DFT results

Ge2 La8 Ru1 (C2/m) / r2SCAN / La 5d PDOS at E_F (states/eV/La atom): 0.90 / La 4f PDOS at E_F (states/eV/La atom): 0.091 / Ru 4d PDOS at E_F (states/eV/Ru atom): 0.35 / Ge 4s PDOS at E_F (states/eV/Ge atom): 0.021 / Ge 4p PDOS at E_F (states/eV/Ge atom): 0.24